DFT results

1. LiC5H3O2N4·2H2O in P1: r2SCAN+rVV10 main component V_zz of the EFG tensor at Li 0.101 ×10²¹ V/m², EFG asymmetry parameter η at the Li site 0.40, magnitude of the Li quadrupole coupling constant 0.098 MHz, highest pure quadrupole resonance frequency of lithium 0.050 MHz
2. Sr2NiRh4Sb3 in P-4m2: r2SCAN (remark: metallic, and in good metals electrons carry most of the heat) ratio of bulk modulus to shear modulus 3.17, speed of sound (longitudinal) 4.38 km/s, shear wave velocity 2.07 km/s, average sound speed v_avg 2.33 km/s, Debye temperature T_D 252 K, amorphous limit of the lattice thermal conductivity 0.63 W m-1 K-1
3. ThRu2B2 in Fddd: r2SCAN mean atomic volume 14.9 Å³/atom
4. HgC4N3H5Cl2(001) slab in P21/m, H termination above C and 2 H: r2SCAN+rVV10 tensile surface stress τ averaged over in-plane directions -0.1 N/m
5. alpha-Bi2O2(SeO3), p-type transport: HSE06 with spin–orbit coupling maximum power factor divided by relaxation time at 300 K 6.5 ×10¹⁰ W/(m K² s), maximum power factor divided by relaxation time at 600 K 9.2 ×10¹⁰ W/(m K² s), maximum power factor divided by relaxation time at 900 K 10 ×10¹⁰ W/(m K² s)
6. SrAg2ScF8 in P-1: r2SCAN stiffness coefficient c45 -0.8 GPa, stiffness coefficient c46 7.6 GPa, stiffness coefficient c56 -2.3 GPa
7. Nb13Pt3 in Amm2: r2SCAN Nb 4d PDOS per atom integrated over occupied states 4.2, DOS-weighted average of E − E_F over occupied Nb 4d states -2.07 eV, Pt 5d PDOS per atom integrated over occupied states 8.8, DOS-weighted average of E − E_F over occupied Pt 5d states -4.10 eV
8. amorphous O0.6La0.4, substitutional Se on the O site (SeO), mean over sites: HSE06 (remark: this method failed its lab check; a learned potential made the glass) defect U_eff, charge state +1 -1.10 eV
9. β-potassium sulphate: r2SCAN stiffness coefficient c44 14.0 GPa, stiffness coefficient c55 21.0 GPa, stiffness coefficient c66 20.6 GPa
10. BaFeIrO6 in P312: r2SCAN+U absolute value of the spin moment μ_S at the Fe site (SOC included) 3.82 μB, absolute value of the spin moment μ_S at the Ir site (SOC included) 0.60 μB
11. 1T-hafnium ditelluride in P-3m1: rVV10 electronic density of states near the Fermi level (within about 0.4 eV) 0.273 states/eV per atom
12. NbMn2B4 in Immm: r2SCAN shear modulus 212 GPa, modulus of elasticity in tension 497 GPa, Poisson coefficient 0.17, mass per unit volume 6.58 g/cm^3, inverse volume compressibility 253 GPa, Ranganathan–Ostoja-Starzewski anisotropy index 0.08
13. NaLi3Mg4Sb4O16 in C2: HSE06 theoretical E_g^dir 4.04 eV
14. HfAg in P4/nmm: HSE06 electronic density of states near the Fermi level (within about 0.4 eV) 0.427 states/eV per atom
15. Sr2NiTaO6 in I4/m, neutral antisite Ta on the Sr sublattice (TaSr), 40-atom cell: WC electronic density of states near the Fermi level (within about 0.4 eV) 0.251 states/eV per atom, near-E_F spin polarization -0.64 %, net spin magnetic moment per cell 7.166 μB, maximum spin magnetic moment on a single atom 1.395 μB
16. Cs2CdZnF6 in Fm-3m: HSE06+BSE exciton binding energy (lowest direct state) 0.825 eV, n(589 nm) with excitonic effects 1.661
17. CaCu2Au4 in I4/mmm: r2SCAN avg. Im ε_inter for λ from 800 to 2500 nm 33
18. Nb2CoNiSi4 in Pm: r2SCAN electronic density of states near the Fermi level (within about 0.2 eV) 0.395 states/eV per atom
19. Fm-3m Ag(100) on P212121 BeO2H2(011), fit 3: r2SCAN+rVV10 minimum interfacial distance 2.34 Å, interface dipole potential step ΔV 1.07 eV
20. BaIrO3 in C2/c: r2SCAN average on-site IFC (Ba) 98 N/m, average on-site IFC (Ir) 482 N/m, average on-site IFC (O) 158 N/m
21. CaZn2As2 in P-3m1: HSE06 N_v*K* for holes (HSE06) 0.9, m_h* in the lightest direction (HSE06) 0.30 m_0, HSE06 hole effective mass along the heaviest direction 0.50 m_0, minimum vertical separation between the two highest valence bands near the VBM (HSE06) 0.05 eV, assured p-type complexity factor at the HSE06 level 0.9, assured HSE06 hole DOS effective mass 0.33 m_0
22. olivine-type Mg2GeS4, n-type carriers: r2SCAN with spin–orbit coupling Seebeck coefficient S at T = 900 K and doping concentration 1e+18 cm⁻³ -649 μV K⁻¹, Seebeck coefficient S at T = 900 K and doping concentration 1e+19 cm⁻³ -451 μV K⁻¹, Seebeck coefficient S at T = 900 K and doping concentration 1e+20 cm⁻³ -258 μV K⁻¹, Seebeck coefficient S at T = 900 K and doping concentration 1e+21 cm⁻³ -89 μV K⁻¹
23. Eu2BiSb2 in Immm: PBEsol net magnetization 2.72 μB per atom
24. Ca2AgNpO6 in C2/m: r2SCAN energy above the convex hull 58 meV/atom, E_coh 5.46 eV per atom, mass per unit volume 5.96 g/cm^3, formation energy E_f calculated with spin–orbit coupling (SOC) -2.647 eV per atom